r2SCAN gives triclinic Sn<sub>3</sub>In<sub>4</sub>O<sub>12</sub> (#1) an energy above hull of 39 meV/atom, a cohesive energy of 4.63 eV/atom, a density of 7.24 g/cm³ and a formation energy with spin-orbit coupling of -1.815 eV/atom. Experimentally, Sn3In4O12 (rhombohedral, R-3) has a density of 7.303 g/cm³ (calculated from X-ray cell).
r²SCAN+rVV10 predicts that monoclinic C<sub>4</sub>H<sub>13</sub>Na<sub>5</sub>O<sub>16</sub>P<sub>2</sub> (#15) has an energy above hull of 75 meV/atom, a cohesive energy of 4.45 eV/atom and a density of 2.10 g/cm³.
r²SCAN+rVV10 gives orthorhombic C<sub>6</sub>H<sub>3</sub>Br<sub>3</sub>O<sub>2</sub> (#19) an energy above hull of 230 meV/atom, a cohesive energy of 4.74 eV/atom and a density of 2.92 g/cm³.
r²SCAN+rVV10 predicts that monoclinic Sn<sub>2</sub>MgTl<sub>2</sub>S<sub>6</sub> (#12) has an energy above hull of 0.0 meV/atom, a cohesive energy of 3.64 eV/atom, a density of 5.27 g/cm³ and a formation energy with spin-orbit coupling of -0.710 eV/atom.
r²SCAN+rVV10 predicts that tetragonal ordered CaTe<sub>0.2</sub>Se<sub>0.8</sub> (#87) has an energy above hull of 20 meV/atom, a cohesive energy of 4.67 eV/atom, a density of 3.96 g/cm³ and a formation energy with spin-orbit coupling of -2.231 eV/atom.
r2SCAN gives triclinic Pd<sub>2</sub>Ag<sub>5</sub>F<sub>12</sub> (#2) an energy above hull of 53 meV/atom, a cohesive energy of 3.07 eV/atom and a density of 5.81 g/cm³.
r2SCAN gives tetragonal ScCuLi<sub>2</sub>O<sub>4</sub> (#119) an energy above hull of 40 meV/atom, a cohesive energy of 5.03 eV/atom and a density of 4.22 g/cm³.
r2SCAN predicts that PbZr(PO4)2 (C2/m) has an energy above hull of 19 meV/atom, a cohesive energy of 5.82 eV/atom, a density of 4.75 g/cm³ and a formation energy with spin-orbit coupling of -2.618 eV/atom.
r²SCAN+rVV10 predicts that Ba3Te2Se (P-3m1) has an energy above hull of 11 meV/atom, a cohesive energy of 4.59 eV/atom, a density of 5.08 g/cm³ and a formation energy with spin-orbit coupling of -2.192 eV/atom.
r²SCAN+rVV10 gives SrYCuTe3 (P21/m) an energy above hull of 15 meV/atom, a cohesive energy of 4.39 eV/atom, a density of 5.65 g/cm³ and a formation energy with spin-orbit coupling of -1.394 eV/atom.
r²SCAN+U predicts that monoclinic NiCm<sub>2</sub>SnO<sub>6</sub> (#14) has an energy above hull of 24 meV/atom, a density of 10.18 g/cm³, a net moment of 0.00 μB per formula unit and a formation energy with spin-orbit coupling of -2.642 eV/atom.
r²SCAN+rVV10 gives rhombohedral trichlorosulfonium hexachloroantimonate (#166) an energy above hull of 0.0 meV/atom, a cohesive energy of 2.30 eV/atom, a density of 2.71 g/cm³ and a formation energy with spin-orbit coupling of -0.692 eV/atom.
r²SCAN+rVV10 gives monoclinic Sn<sub>5</sub>S<sub>2</sub>Br<sub>6</sub> (#12) an energy above hull of 12 meV/atom, a cohesive energy of 3.22 eV/atom, a density of 4.90 g/cm³ and a formation energy with spin-orbit coupling of -0.713 eV/atom.
r2SCAN predicts that monoclinic OsLi<sub>2</sub>O<sub>5</sub> (#9) has an energy above hull of 25 meV/atom, a cohesive energy of 4.66 eV/atom, a density of 5.02 g/cm³ and a formation energy with spin-orbit coupling of -1.471 eV/atom.
r²SCAN+rVV10 predicts that monoclinic NbSeI<sub>3</sub> (#15) has an energy above hull of 2 meV/atom, a cohesive energy of 3.40 eV/atom, a density of 5.43 g/cm³ and a formation energy with spin-orbit coupling of -0.625 eV/atom.
r²SCAN+rVV10 predicts that C2HAg2ClN2S2 (P21/c) has an energy above hull of 254 meV/atom, a cohesive energy of 4.11 eV/atom and a density of 3.73 g/cm³.
r²SCAN+rVV10 gives K3Bi2CrSe6 (C2/m) an energy above hull of 35 meV/atom, a cohesive energy of 3.28 eV/atom, a density of 5.29 g/cm³ and a formation energy with spin-orbit coupling of -0.911 eV/atom.
r2SCAN gives monoclinic Na<sub>2</sub>SnCO<sub>7</sub>S (#11) an energy above hull of 88 meV/atom, a cohesive energy of 4.69 eV/atom, a density of 3.01 g/cm³ and a formation energy with spin-orbit coupling of -1.696 eV/atom.
r2SCAN predicts that trigonal CrLiRbO<sub>4</sub> (#159) has an energy above hull of 0.0 meV/atom, a cohesive energy of 4.61 eV/atom and a density of 3.02 g/cm³.
r²SCAN+U gives monoclinic MnKH<sub>2</sub>BP<sub>2</sub>O<sub>9</sub> (#14) an energy above hull of 0.0 meV/atom and a density of 2.79 g/cm³.
r²SCAN+U+rVV10 gives monoclinic SnMn<sub>5</sub>O<sub>12</sub> (#12) an energy above hull of 140 meV/atom, a density of 4.98 g/cm³ and a formation energy with spin-orbit coupling of -1.734 eV/atom.
r2SCAN gives tetragonal copper(II) hexafluorozirconate (#139) an energy above hull of 51 meV/atom, a cohesive energy of 5.02 eV/atom and a density of 3.42 g/cm³.
r²SCAN+U gives Cu4PtO5 (P2/m) an energy above hull of 15 meV/atom, a density of 7.81 g/cm³ and a formation energy with spin-orbit coupling of -0.767 eV/atom.
r2SCAN predicts that orthorhombic K<sub>3</sub>EuB<sub>2</sub>O<sub>6</sub> (#58) has an energy above hull of 0.0 meV/atom, a cohesive energy of 5.38 eV/atom and a density of 3.53 g/cm³.
r²SCAN+U gives monoclinic ZnVO<sub>7</sub>Se<sub>2</sub> (#14) an energy above hull of 0.0 meV/atom and a density of 4.13 g/cm³. As measured, ZnVO7Se2 (monoclinic) has a density of 4.131 g/cm³ (X-ray density).
r²SCAN+U predicts that monoclinic CoRaTeO<sub>6</sub> (#5) has an energy above hull of 4 meV/atom, a density of 6.28 g/cm³ and a formation energy with spin-orbit coupling of -1.659 eV/atom.
r²SCAN+U predicts that triclinic CrMn<sub>3</sub>O<sub>6</sub> (#1) has an energy above hull of 72 meV/atom.
r2SCAN gives monoclinic Cd<sub>2</sub>BiRb<sub>3</sub>O<sub>6</sub> (#12) an energy above hull of 0.0 meV/atom, a cohesive energy of 3.34 eV/atom, a density of 6.65 g/cm³ and a formation energy with spin-orbit coupling of -1.321 eV/atom.
r²SCAN+U predicts that orthorhombic CuSbF<sub>7</sub> (#74) has an energy above hull of 0.0 meV/atom, a density of 3.75 g/cm³ and a formation energy with spin-orbit coupling of -2.285 eV/atom.
r2SCAN gives tetragonal cerium(IV) orthosilicate (#141) an energy above hull of 22 meV/atom, a cohesive energy of 6.68 eV/atom and a density of 5.06 g/cm³.
r²SCAN+rVV10 predicts that C4H5N5O4 (Pc) has an energy above hull of 564 meV/atom, a cohesive energy of 4.43 eV/atom and a density of 1.84 g/cm³.
r²SCAN+rVV10 gives monoclinic C<sub>26</sub>H<sub>20</sub>N<sub>2</sub> (#5) an energy above hull of 180 meV/atom, a cohesive energy of 5.32 eV/atom and a density of 1.36 g/cm³.